Ag2MgSe2 (space group P-3m1) by r²SCAN → electron DOS mass 0.10 m₀, lightest principal electron mass 0.09 m₀, m*e along the heaviest axis 0.12 m₀, energy separation to the next conduction band at the CBM 2.89 eV, density of states effective mass of holes mdh 2.31 m₀, hole effective mass in the lightest direction 0.28 m₀
Ag2ZnSnS4 (space group I-42m) by r²SCAN+rVV10 → electron DOS mass 0.15 m₀, lightest principal electron mass 0.14 m₀, m*e along the heaviest axis 0.22 m₀, energy separation to the next conduction band at the CBM 2.20 eV, density of states effective mass of holes mdh 1.78 m₀, hole effective mass in the lightest direction 0.79 m₀